First-principles data

Crystal	Symmetry	Method	Remark	Energy of formation [eV/atom]
Ti3AuRh2	P4/mmm	HSE	doubtful	-0.77
CsHoZnTe3	Cmcm	LAK	-	-1.23
NaNdTiO4	P4/nmm	r²SCAN	-	-3.22
Au4Ge	P4/nbm	HSE	-	0.09
LaCoSiN	P4/nmm	r²SCAN	-	-1.12
NbRh2	I4/mmm	TM	-	-0.28
Pt3Mg7	Im-3m	MACE-MPA-0 (machine-learned potential)	-	-0.60
IrPdZn5	P4/mmm	r²SCAN	-	-0.25
ordered Ge0.5Sn0.5SSe	Cm	HSE06+D3(BJ)	-	-0.38
TaSe2H	R3m	rVV10	-	-0.68
Nd2PdPtO5	Pm	r²SCAN	-	-2.34
C5H6AgNO3	P2_1/c	r²SCAN+rVV10	-	-0.44
ZnInAlTe4	I-4	r²SCAN	-	-0.54
U2Fe3Ge	P6_3/mmc	BEEF-vdW	doubtful: it includes the strain energy of another functional's geometry	-0.21
Mg2GaSn2	Cmc2_1	r²SCAN	-	0.00
MgCdPbZnSe4	I-4	WC	-	-0.65